Q: What does LDA give for Zr2TiSe6 (P-3m1)?
A: The volume of the conventional unit cell is 181.2 Å³ and the number of atoms in the cell is 9.

Task: estimate the MACE-MPA-0 (machine-learned potential) result for Ba2PbSrO4 (Cmmm).
Answer: volume of the conventional unit cell 320.4 Å³ and number of formula units Z 2

Q: What does SevenNet-l3i5 (machine-learned potential) give for Sc6MgZnO2 (Fm-3m)?
A: The volume of the conventional unit cell is 698.1 Å³ and the number of formula units Z is 4.

Task: estimate the r²SCAN result for Y2Mg3Zn3 (R3m).
Answer: volume of the conventional unit cell (hexagonal axes, 24 atoms) 495.4 Å³

Q: What does r²SCAN give for Sc4P3Se (Pm-3m)?
A: The volume of the conventional unit cell is 153.2 Å³ and the number of atoms in the cell is 8.

Task: estimate the GGA-PBEsol result for SnMgSi2O6 (C2/c).
Answer: volume of the conventional unit cell (Z = 4) 531.5 Å³

Q: What does GFN1-xTB (tight binding) give for Ge2Sn9C (P3m1)?
A: The volume of the conventional unit cell is 337.4 Å³ and the number of formula units Z is 1.

Q: What does r²SCAN give for Sr3SnS4 (Fmm2)?
A: The volume of the conventional unit cell (32 atoms) is 876.2 Å³.

Q: What does PET-OMAD-S (machine-learned potential) give for Pt2Al3 (P-3m1)?
A: The volume of the conventional unit cell (5 atoms) is 79.30 Å³.

Q: What does GGA-PBEsol give for TiGe2O6 (C2/c)?
A: The volume of the conventional unit cell is 469.0 Å³ and the number of atoms in the cell is 36.

Q: What does r2SCAN+rVV10 give for LaI2 (I4/mmm)?
A: The volume of the conventional unit cell is 216.9 Å³ and the number of atoms in the cell is 6.

Task: estimate the r²SCAN result for Mg4PCl5 (P-62m).
Answer: volume of the conventional unit cell 242.3 Å³, number of atoms in the cell 10 and volume per atom 24.23 Å³

Q: What does GGA-PBE give for GdOs2B2 (Fddd)?
A: The volume of the conventional unit cell is 594.4 Å³, the number of formula units Z is 8 and the volume per atom is 14.86 Å³.

Q: What does GGA-PBEsol give for Mo6Co (I4/mmm)?
A: The volume of the conventional unit cell (Z = 2) is 205.1 Å³.

Q: What does r²SCAN give for InAlF4 (Pmc21)?
A: The volume of the conventional unit cell is 168.8 Å³ and the number of formula units Z is 2.

Task: estimate the r²SCAN result for Nb2Te3 (P21/m).
Answer: volume of the conventional unit cell (Z = 2) 252.7 Å³ and volume per atom 25.27 Å³